First-principles data

Calculations on AlCrO3 (R3c) (temperature: 600) with r2SCAN+U yield a share of the heat-carrying phonons' scattering that is by four-phonon collisions at 600 K by the Boltzmann equation in r2SCAN+U of 5.2 % and a free path beyond which half of the heat is carried at 600 K by the Boltzmann equation in r2SCAN+U of 27.8 nm.